DFT results

rhombohedral Hf₆Rh₃Au₄Sn₇ (space group #146)
functional: r2SCAN meta-GGA
conventional cell volume (hexagonal axes): 1355 Å³
number of formula units Z: 3

YIr2GeP (space group I4mm)
functional: r2SCAN meta-GGA
unit cell volume (Z = 2): 165.1 Å³

rhombohedral NaPtGa₂ (space group #166)
functional: r2SCAN meta-GGA
volume of the conventional unit cell (hexagonal axes, 48 atoms): 919.2 Å³

hexagonal LaPd₃Au₂ (space group #191)
functional: DFT (PBEsol)
unit cell volume (Z = 1): 113.6 Å³

AgBC4P4 (space group P-43m)
functional: DFT (PBEsol)
unit cell volume (Z = 1): 267.2 Å³
volume per atom: 26.72 Å³

orthorhombic Sr₂InPS₆ (space group #25)
functional: PET-OMat-S (machine-learned potential)
unit-cell volume (Z = 1): 246.9 Å³
volume per atom: 24.69 Å³

In6N2P2SbAs (space group P1)
functional: DFT (PBEsol)
volume of the conventional unit cell: 278.2 Å³
number of atoms in the cell: 12

monoclinic La₆SbP₃S₂ (space group #12)
functional: r2SCAN+rVV10
unit-cell volume: 673.0 Å³
number of atoms in the cell: 24
volume per atom: 28.04 Å³